DFT results

| Compound | Space group | Method | CV at 50 K [J/(mol K)] | CV at 100 K [J/(mol K)] | CV at 200 K [J/(mol K)] | CV at 298 K [J/(mol K)] | CV at 600 K [J/(mol K)] | CV at 1000 K [J/(mol K)] |
|---|---|---|---|---|---|---|---|---|
| Ba2SiN2 | Cmce | r2SCAN | 37.0 | 68.5 | 94.5 | 106.0 | 118.5 | 122.5 |
| ordered Hg0.75Zn0.25S | P-43m | r2SCAN+rVV10 | 19.8 | 31.2 | 42.8 | 46.4 | 49.0 | 49.6 |
| HoO2H2Cl | P21/m | r2SCAN+rVV10 | 18.0 | 43.8 | 79.2 | 99.0 | 121.8 | 130.8 |
| SrV2O9P2 | Pnma | r2SCAN+U | 36 | 95 | 182 | 235 | 305 | 332 |
| ZrCu2Sr2Se5 | C2/m | r2SCAN | 105 | 187 | 231 | 241 | 247 | 249 |
| PdP3 | Im-3 | r2SCAN | 12.8 | 40.4 | 73.6 | 86.0 | 96.0 | 98.4 |
| SnMnTl2Te4 | I-42m | r2SCAN+rVV10 | 125.6 | 169.6 | 190.4 | 195.2 | 198.4 | 199.2 |
| TbNiIn | P-62m | r2SCAN | 33.9 | 59.1 | 70.2 | 72.6 | 74.4 | 74.7 |